Calculated properties

Crystal  Symmetry  Functional  Result
Cl6 Cu1 Rb1 V1  C2  r2SCAN+U+rVV10  m_h* at 22° from [10−1] 6.4 mₑ; m_h* at 17° from [101] 20 mₑ
Tutton salt Cs2Mn(SO4)2·6H2O  -  r2SCAN+U  hole band mass in a direction inclined at 20° to [100] 36 mₑ
Nd2(C2O4)(HPO3)2·4H2O  P-1  r²SCAN  hole eff. mass (4° from c) 6.8 mₑ
C4H8O8V  Aea2  r2SCAN+U+rVV10  b-axis hole effective mass 48 mₑ
Cs2SrThO4  P2/m  r²SCAN  m_h* at 2° from [10−1] 0.62 mₑ; m_h* at 5° from [101] 6.2 mₑ; b-axis hole effective mass 8.7 mₑ
Ac1 I1 Li1 N1  R3m  r2SCAN+rVV10  valence-band hole effective mass within the ab plane 1.2 mₑ; m_h* along c 2.4 mₑ
C12H11ClO4S  P-1  r2SCAN+rVV10  hole band mass in a direction inclined at 10° to [100] 2.8 mₑ; hole eff. mass (2° from c) 8.2 mₑ
Cs1 Mg1 Pm1 Te3  P2_1/m  r2SCAN+rVV10  b-axis hole effective mass 0.53 mₑ; hole effective mass at 20° from the normal to the bc plane 0.92 mₑ; hole eff. mass (20° from c) 3.1 mₑ
C14H17ClN2OS2  P-1  r2SCAN+rVV10  effective mass of holes in the a direction 5.0 mₑ
C8H7F3O6PbS  P-1  r2SCAN+rVV10  m_h* at 11° from [10−1] 5.0 mₑ; hole effective mass m_h* at 19° from [010] 16 mₑ; m_h* at 23° from [1−11] 26 mₑ
C12H9ClN2O4  P-1  r2SCAN+rVV10  hole effective mass at 4° from the normal to the bc plane 3.3 mₑ; m_h* at 18° from [011] 7.2 mₑ; hole effective mass m_h* at 23° from [010] 24 mₑ
Br3 Rb1 Ti1  P-1  r2SCAN+U+rVV10  effective mass of holes in the a direction 2.7 mₑ; hole eff. mass (7° from c) 13 mₑ
Bi1 Br6 In1 Na2  R3  r2SCAN+rVV10  valence-band hole effective mass within the ab plane 1.2 mₑ; m_h* along c 1.3 mₑ
Mg4 Se1 Te3  P-4m2  r2SCAN+rVV10  valence-band hole effective mass within the ab plane 0.81 mₑ; m_h* along c 2.0 mₑ
Cd1 Rb2 S4 Zn2  C2/m  r2SCAN+rVV10  b-axis hole effective mass 0.36 mₑ; hole eff. mass (9° from ab-plane normal) 14 mₑ; hole band mass in a direction inclined at 9° to [100] 32 mₑ
Ag1 Br2 Cl1  Cm  r2SCAN+rVV10  b-axis hole effective mass 0.67 mₑ; m_h* along c 0.91 mₑ; hole effective mass perpendicular to the bc plane 7.8 mₑ
Ca2 Cr3 O8  P-1  r2SCAN+U  hole effective mass m_h* at 13° from [010] 1.8 mₑ; hole eff. mass (8° from ab-plane normal) 6.2 mₑ; hole band mass in a direction inclined at 11° to [100] 8.5 mₑ